First-principles data

Bi1 Na1 O6 V2 (space group P1) | PBE+U | volume of the conventional unit cell 117.6 Å³ | number of atoms in the cell 10
Nb1 Se1 Te1 (space group P63mc) | PBE+D3(BJ) | volume of the conventional unit cell 140.0 Å³ | number of atoms in the cell 6